LaMg2GaN (space group Cmcm) was studied in r²SCAN, where its principal component of the electric field gradient at the lanthanum site equals 14.7 ×10²¹ V/m², its asymmetry parameter of the electric field gradient at La equals 0.02, its absolute value of the nuclear quadrupole coupling constant of lanthanum equals 73.2 MHz, its highest NQR transition frequency for La equals 15.7 MHz, its principal component of the electric field gradient at the magnesium site equals -2.03 ×10²¹ V/m² and its asymmetry parameter of the electric field gradient at Mg equals 0.60. A neutral La interstitial in LaTa6Sn6 (space group P6/mmm) (26-atom cell) was studied in rev-vdW-DF2, where its DOS within ~0.4 eV of E_F equals 0.453 states/eV per atom. Al2SbAs (space group I-42d) was studied in r²SCAN, where its Frohlich parameter (hole) equals 0.21 and its electron polaron coupling constant α equals 0.17. a film of InP(110) (F-43m) on Ag2SeO4(011) (Fddd) was studied in r2SCAN+rVV10, where its separation work equals 1.12 J m⁻², its smallest cross-interface atomic separation equals 2.19 Å and its interface dipole barrier equals -0.0385 eV. MnPt7Ge2 (space group No. 139) was studied in r²SCAN, where its magnetic moment equals 0.0 Bohr magnetons per atom. Ca2PdAg3 (space group No. 8) was studied in r²SCAN, where its calcium 3d density of states at the Fermi energy per eV per calcium atom equals 0.31, its palladium 4d density of states at the Fermi energy per eV per palladium atom equals 0.13 and its silver 4d density of states at the Fermi energy per eV per silver atom equals 0.029. Within r²SCAN, GdCuO3 (space group No. 167) is found to have a magnetic ordering temperature in the mean-field approximation of 966 K, a Curie-Weiss temperature θ_CW of -27 K and a bandwidth of the spin-wave dispersion of 527 meV. CsMnBiCl6 (space group No. 149) was studied in PBEsol+DMFT, where its max. long-lived d moment (PM state) equals 4.858 μ_B and its largest instantaneous d-shell moment m_inst equals 4.872 μ_B. Tl3BSe3 (space group No. 11) was studied in r2SCAN+rVV10, where its elastic constant C11 equals 26.6 GPa, its elastic constant C12 equals 16.5 GPa, its elastic constant C13 equals 17.6 GPa, its elastic constant C22 equals 36.0 GPa, its elastic constant C23 equals 14.8 GPa and its elastic constant C33 equals 43.4 GPa. Within PBEsol, Pb4S3Se (space group No. 59) (remark: doubtful) is found to have a mean clamped-ion dielectric constant of 10.90 and a n_∞ (orientational average) of 3.302. Within r2SCAN+rVV10, CuSbTe (space group No. 12) is found to have a bulk elastic modulus of 26 GPa. Within PBEsol, a neutral Ge-on-Nb antisite defect (Ge_Nb) in ZrNbCGe (space group No. 164) (32-atom cell, from the pure elements) is found to have an E_form of 4.3 eV. NaNi2In2 (space group No. 12) was studied in PBEsol, where its E_form equals 0.0 eV atom⁻¹. C28H22N2Nd2O18 (space group P-1) was studied in r2SCAN+rVV10, where its elastic constant C24 equals -4.2 GPa, its elastic constant C25 equals 6.3 GPa, its elastic constant C26 equals 0.2 GPa, its elastic constant C34 equals -16.6 GPa, its elastic constant C35 equals 25.4 GPa and its elastic constant C36 equals -11.8 GPa. a film of Rh(110) (Fm-3m) on RuTe2(110) (Pa-3) was studied in r2SCAN+rVV10, where its smallest cross-interface atomic separation equals 2.36 Å and its interface dipole barrier equals -0.12 eV. Within HSE06, MgMnBr4 (space group No. 10) is found to have a magnitude of the largest Mn magnetic moment within atomic spheres of 4.56 μ_B. Within r2SCAN+rVV10, a random alloy of Cd0.886Mg0.114Se (space group P63mc) is found to have a cell volume per atom of 28 A^3/atom. BaPd2AgIn4 (space group R-3m) was studied in r²SCAN, where its principal component of the electric field gradient at the barium site equals 0.98 ×10²¹ V/m², its asymmetry parameter of the electric field gradient at Ba equals 0.00, its absolute value of the nuclear quadrupole coupling constant of barium equals 5.59 MHz, its highest NQR transition frequency for Ba equals 2.79 MHz, its principal component of the electric field gradient at the palladium site equals 1.13 ×10²¹ V/m² and its asymmetry parameter of the electric field gradient at Pd equals 0.00. Within r²SCAN, Ti2ON(100) surface (space group No. 123) (top layer a half layer of TiO, then TiN) is found to have a workfunction of 3.1 eV. Within MACE-MPA-0 (machine-learned potential), a neutral S vacancy (site 2 of 3) in TaSnS3Se (space group P3m1) (24-atom cell, from the pure elements) (remark: doubtful: it includes the strain energy of another functional's geometry) is found to have an E_form of 1.2 eV. Zr2Ti2In (space group No. 139) was studied in r²SCAN, where its calculated band gap equals 0.0 eV. An interstitial H atom (H_i) in HgBe7Te8 (space group No. 6) was studied in r2SCAN, against HSE06's band edges, where its donor ionization energy equals 1.33 eV, its acceptor ionization energy equals 0.26 eV, its depth ΔE of the deepest defect level from the closer of E_c and E_v equals 0.26 eV and its E_f(H_i⁺) at the VBM referenced to H2(g) equals 1.63 eV. RhBr3 (space group No. 12) was studied in r2SCAN with spin–orbit coupling (remark: The undoped crystal's own electrons and holes change the coefficient by 10 μV/K or more up to 10¹⁸ per cm³ at 900 K, and the second set's often at heavier doping and lower temperature too. Those values hang on the gap, and on giving electrons and holes the same relaxation time. r2SCAN usually makes a gap too narrow. HSE06 gives these bands a gap of 2.49 eV), where its intrinsic conductivity per unit relaxation time (σ/τ) along the best-conducting principal axis at T = 900 K equals 0.0024 ×10¹⁸ per Ω m s, its σ_2/τ (undoped, 900 K) equals 0.0017 ×10¹⁸ per Ω m s and its smallest eigenvalue of the σ/τ tensor at zero doping and 900 K equals 0.0017 ×10¹⁸ per Ω m s. Mg2ZnN2 (space group I4/mmm) was studied in r²SCAN, where its pressure derivative of the band gap equals -23.9 meV/GPa, its calculated V(dE_g/dV) equals 2.82 eV, its calculated change in the smallest direct energy gap per unit volumetric strain equals 2.51 eV and its incompressibility K equals 118 GPa. D024 HfPt3 was studied in r2SCAN with spin–orbit coupling (remark: The undoped crystal's own electrons and holes change the coefficient by 10 μV/K or more up to 10²⁰ per cm³ at 300 K, up to 10²¹ at 600 K and up to 10²¹ at 900 K, and the second set's often at heavier doping and lower temperature too. Those values, of which some even have their sign reversed, hang on the overlap, and on giving electrons and holes the same relaxation time. HSE06 gives these bands no gap), where its intrinsic Seebeck coefficient at 300 K equals -7 μV/K, its intrinsic Seebeck coefficient at 600 K equals -10 μV/K and its intrinsic Seebeck coefficient at 900 K equals -1 μV/K. Y2Pd2Zn15 (space group No. 166) was studied in r²SCAN, where its plasma frequency equals 4.35 eV, its root mean square (RMS) electron velocity on the Fermi surface equals 5.75 ×10⁵ m/s, its figure of merit ρ_0λ equals 16.1 ×10⁻¹⁶ Ω m², its smallest intraband plasma frequency equals 3.85 eV, its maximum plasma energy ħω_p equals 5.22 eV and its ρ × λ (best axis) equals 11.6 ×10⁻¹⁶ Ω m². Cs2LiCr3F12 (space group No. 166) was studied in r2SCAN+U, where its E_above_hull equals 0.0 meV atom⁻¹ and its crystallographic density D_x equals 4.05 g/cm^3. Hf2CSi (space group Pmn21) was studied in PBEsol, where its E_form equals -0.5 eV atom⁻¹. Fe7Co2 (space group No. 164) (+1.5% biaxial strain in the (0001) plane, other dimensions held) was studied in EAM (force field), where its ΔE vs. the undeformed cell equals 6.872 meV atom⁻¹ and its average in-plane stress (tensile positive) equals 6.112 GPa. Within PET-OMATPES (a learned potential that was trained on r2SCAN), at its own relaxed structure and not DFT's, A15 V3Ge (space group Pm-3n) is found to have an E_form of -0.4 eV atom⁻¹. Measurements on V3Ge (Pm-3n) find a formation enthalpy of -141.2 kJ/mol (cubic, 298 K). C16H8F4N2 (space group No. 15) was studied in r2SCAN+rVV10, where its principal component of the electric field gradient at the nitrogen site equals -10.0 ×10²¹ V/m², its asymmetry parameter of the electric field gradient at N equals 0.36, its absolute value of the nuclear quadrupole coupling constant of nitrogen equals 4.94 MHz and its highest NQR transition frequency for N equals 4.15 MHz. Ag8SeS2 (space group No. 12) was studied in r²SCAN, where its electron occupation of the 4d subshell per silver atom equals 9.8, its silver 4d band centre (filled states only, Fermi level at zero) equals -4.22 eV, its electron occupation of the 4p subshell per selenium atom equals 4.8, its selenium 4p band centre (filled states only, Fermi level at zero) equals -2.79 eV, its electron occupation of the 3p subshell per sulfur atom equals 4.9 and its sulfur 3p band centre (filled states only, Fermi level at zero) equals -3.09 eV.